crystal  symmetry  functional  result
In$_6$PN$_2$Sb$_3$  Cm, No. 8  r²SCAN  unit-cell volume 635.1 Å³; number of formula units Z 2; volume per atom 26.46 Å³
AuIn$_2$  Fm$\bar{3}$m, No. 225  HSE  unit-cell volume 285.4 Å³; number of atoms in the cell 12